MgCu9In2 (#12), neutral In on the Cu site (site 3 of 3), 36-atom cell, μi = μi(pure element) | BEEF-vdW (remark: doubtful: it includes the strain energy of another functional's geometry) | E_form: 1.01 eV
Y3Sc2In2N7 (#160), neutral In on the Sc site (site 1 of 2), 42-atom cell, μi = μi(pure element) | r2SCAN meta-GGA | E_form: 4.38 eV
TiPdNiSn (#216), neutral Ni on the Pd site, 32-atom cell, μi = μi(pure element) | MS-PBEl (remark: doubtful: it includes the strain energy of another functional's geometry) | E_form: 0.31 eV
Mg2Cd2SeTe3 (R3m), neutral Te vacancy (site 3 of 3), 32-atom cell, from the pure elements | r2SCAN meta-GGA | E_form: 3.00 eV
CdSe (#160), neutral interstitial Li atom, supercell of 24 atoms, under selenium-rich conditions | GGA-PBEsol | E_form: -0.19 eV
TiNi2Ga (#123), neutral missing Ti atom, 32-atom cell, μi = μi(pure element) | vdW-DF2 (remark: doubtful: it includes the strain energy of another functional's geometry) | E_form: 1.15 eV
Ba2Ni7F18 (#2), neutral missing Ba atom, Ba-rich conditions | r²SCAN+U | E_form: 12.93 eV
LaMn4Al8 (I4/mmm), neutral La interstitial, 26-atom cell, from the pure elements | GGA-PBEsol (remark: not the ground state) | E_form: 5.71 eV
Sr2Pt3NiAl4 (#115), neutral missing Al atom (site 1 of 3), 30-atom cell, μi = μi(pure element) | HSE06 hybrid DFT (remark: doubtful: it includes the strain energy of another functional's geometry) | E_form: 2.10 eV
RhSbS (#198), neutral missing S atom, S-rich conditions | r2SCAN meta-GGA | E_form: 3.16 eV
ZrNb3V8 (#156), neutral Nb on the vanadium site (site 1 of 4), 36-atom cell, μi = μi(pure element) | r2SCAN meta-GGA | E_form: 0.33 eV
FePt2Ga (#139), neutral missing Pt atom, 32-atom cell, μi = μi(pure element) | r²SCAN+rVV10 | E_form: 1.62 eV
CaCoTeO6 (#149), neutral interstitial Li atom, 27-atom cell, μi = μi(pure element) | r2SCAN meta-GGA (remark: doubtful: the run may have ended in a false, metastable or unconverged electronic or spin state) | E_form: -3.93 eV
Rb2AsP2 (Fmmm), neutral P vacancy, 30-atom cell, from the pure elements | PET-OMat-S+D3(BJ) (machine-learned potential) | E_form: 0.62 eV
BaAgF6 (P-1), neutral Ag vacancy, Ag-rich | r2SCAN meta-GGA | E_form: 7.18 eV
MgC5P2H16O9Cl2 (P-1), neutral C vacancy (site 3 of 5), 70-atom cell, from the pure elements | MACE-MPA-0+D3(BJ) (machine-learned potential) | E_form: 0.87 eV